formula & symmetry & case & method & result \\
\hline
tetragonal Ca2FePt4Ge3 & P-4m2 & - & r²SCAN & distance between the nearest platinum and germanium atoms 2.42 Å; distance between the nearest iron and platinum atoms 2.51 Å; distance between the nearest calcium and platinum atoms 3.19 Å \\
SrCa2Au & P4mm & (110) surface, 5.3 Å film & r²SCAN & surface energy 0.51 J/m² \\